cubic SbK3 (Fm-3m) | SCAN | unit cell volume: 592.5 Å³ | number of formula units Z: 4
CaNi3Se4 (Pmma) | r2SCAN | unit cell volume: 1526 Å³ | number of atoms in the cell: 80
Ti2RuO6 (P21/c) | r2SCAN | unit cell volume: 188.6 Å³ | number of formula units Z: 2
Zn2P2O7 (C2/c) | r2SCAN+rVV10 | unit cell volume (44 atoms): 475.6 Å³ | volume per atom: 10.81 Å³
CoRh3Ir12 (P4/mmm) | r2SCAN | unit cell volume (16 atoms): 223.0 Å³ | volume per atom: 13.94 Å³
HfAg2In (F-43m) | LDA | unit cell volume (Z = 4): 286.9 Å³
InGa3NAs3 (Pmm2) | PET-OMAD-S (machine-learned potential) | unit cell volume: 164.9 Å³ | number of formula units Z: 1
Dy4Co3Ge12 (Pmm2) | PBE | unit cell volume (Z = 1): 358.0 Å³ | volume per atom: 18.84 Å³
HfZrO4 (P21/c) | RPBE | unit cell volume: 157.9 Å³ | number of atoms in the cell: 12 | volume per atom: 13.16 Å³
half-Heusler ZrPdGe (F-43m) | r2SCAN | unit cell volume: 230.6 Å³ | number of atoms in the cell: 12 | volume per atom: 19.22 Å³
KI3 (Pnma) | r2SCAN+rVV10 | unit cell volume (16 atoms): 649.9 Å³
columbite-type MgNb2O6 | PBE | unit cell volume: 420.5 Å³ | number of formula units Z: 4 | volume per atom: 11.68 Å³
NdMnO4 (I41/amd) | r2SCAN+U | unit cell volume (Z = 4): 342.5 Å³ | volume per atom: 14.27 Å³
Ta3MoS8 (P63/mmc) | r2SCAN+rVV10 | unit cell volume: 456.7 Å³ | number of formula units Z: 2 | volume per atom: 19.03 Å³
BaRhCoAs2 (I-4m2) | WC | unit cell volume (10 atoms): 199.5 Å³ | volume per atom: 19.95 Å³
YMnInSe3 (Cmcm) | r2SCAN+rVV10 | unit cell volume (Z = 4): 635.3 Å³